Calculated properties

* tetragonal SnPd₇Sb₂Te₂ [I4/mmm]: r2SCAN width of the hyperbolic region 0.24 eV, average interband ε₂ between 800 and 2500 nm 45
* orthorhombic GaCuMg₂ [Cmcm]: r2SCAN width of the hyperbolic region 0.00 eV, average interband ε₂ between 800 and 2500 nm 47
* Y2PdIn8 [P4/mmm]: r2SCAN width of the hyperbolic region 0.00 eV, average interband ε₂ between 800 and 2500 nm 44
* orthorhombic RhZr₃O [Cmcm]: r2SCAN width of the hyperbolic region 0.00 eV, average interband ε₂ between 800 and 2500 nm 36
* monoclinic Ga₄Pd₂Mg₃ [C2/m]: r2SCAN width of the hyperbolic region 0.00 eV, average interband ε₂ between 800 and 2500 nm 35
* tetragonal RhMgSi [P4/nmm]: r2SCAN width of the hyperbolic region 0.00 eV, average interband ε₂ between 800 and 2500 nm 19
* Zr3Pd4Ga4 [Immm]: r2SCAN width of the hyperbolic region 0.00 eV, average interband ε₂ between 800 and 2500 nm 42
* tetragonal Pt₄RuSc₅ [P4/mmm]: r2SCAN width of the hyperbolic region 0.00 eV, average interband ε₂ between 800 and 2500 nm 28
* tetragonal Rh₂YSi₂ [P4/nmm]: r2SCAN width of the hyperbolic region 0.00 eV, average interband ε₂ between 800 and 2500 nm 38
* rhombohedral CuRu₂Sc₄ [R3̄m]: r2SCAN width of the hyperbolic region 0.00 eV, average interband ε₂ between 800 and 2500 nm 39
* tetragonal Ag₂PdCa₃ [P4/mmm]: r2SCAN width of the hyperbolic region 0.00 eV, average interband ε₂ between 800 and 2500 nm 21
* tetragonal RhNb₂Ti₂ [I4/mmm]: r2SCAN width of the hyperbolic region 0.00 eV, average interband ε₂ between 800 and 2500 nm 63
* Y8Ge3PTe4 [R-3m]: r2SCAN+rVV10 width of the hyperbolic region 0.00 eV, average interband ε₂ between 800 and 2500 nm 4.7
* trigonal CuNiAs₂ [P3̄m1]: r2SCAN width of the hyperbolic region 0.00 eV, average interband ε₂ between 800 and 2500 nm 44
* orthorhombic Cu₂Ge [Pnma]: r2SCAN width of the hyperbolic region 0.00 eV, average interband ε₂ between 800 and 2500 nm 55
* tetragonal GaZnAu₂Y [I4̄m2]: r2SCAN width of the hyperbolic region 0.00 eV, average interband ε₂ between 800 and 2500 nm 28